formula  symmetry  method  result
AlLiRb2H6  Fm-3m  LAK  average electron effective mass 0.48 m_e
C8H10BN  P21  the Bethe-Salpeter equation (on r2SCAN's bands)  lowest singlet exciton binding energy from the Bethe–Salpeter equation 1.138 eV; energy offset ΔE of the lowest optically bright exciton from the lowest singlet state 0.000 meV; splitting between the lowest singlet and the first non-dark singlet 0.000 meV; first bright exciton's total oscillator strength 0.55 per nm³; first bright exciton's oscillator strength in its most strongly absorbed polarisation 1.7 per nm³; exciton singlet–triplet splitting 1335.5 meV
NH5VO6P  Pca2_1  r2SCAN+rVV10  ΔHf -1.63 eV/atom
Pt5Co5Fe2  C2/m  r2SCAN meta-GGA  Fe-3d N(EF) per eV per Fe atom 0.50; Co-3d N(EF) per eV per Co atom 0.79; Pt-5d N(EF) per eV per Pt atom 0.31
Al4Co  R-3m  DFT-LDA  atomic volume 14.2 Å3/atom
AgMg4Sc  P4/mmm  r2SCAN meta-GGA  ρλ along the worst axis 22.2 ×10⁻¹⁶ Ω m²
Zn3MgSe4  Cc  DFT (PBEsol)  atomic volume 23.3 Å3/atom
Sr3SiO5 (101) (P4/ncc) on a HfO2 (111) (Fm-3m) substrate  -  r2SCAN+rVV10 with HSE06 band edges  valence band lineup (Sr3SiO5 measured from HfO2) 0.47 eV; conduction band lineup (Sr3SiO5 measured from HfO2) 0.65 eV
Al2InScN4  R-3m  r2SCAN meta-GGA  minimum optical phonon frequency ω_min at the Γ point (imaginary modes negative) 120.2 cm-1; lattice thermal conductivity κ⊥ (normal to c) at 300 K 13.00 W m-1 K-1
LaCO  C2/m  r2SCAN meta-GGA  La phonon band center 139 cm-1; C phonon band center 526 cm-1; O phonon band center 350 cm-1
Np2CrK2Se6  C2/m  r2SCAN+rVV10  Cr–Se nearest-neighbor distance 2.61 angstrom; Np–Se nearest-neighbor distance 2.86 angstrom; K–Se nearest-neighbor distance 3.25 angstrom
C10H10ClNO3  P21  r2SCAN+rVV10  H–O nearest-neighbor distance 0.98 angstrom; C–H nearest-neighbor distance 1.08 angstrom; C–O nearest-neighbor distance 1.22 angstrom; C–N nearest-neighbor distance 1.36 angstrom; nearest-neighbour C–C distance 1.39 angstrom; C–Cl nearest-neighbor distance 1.74 angstrom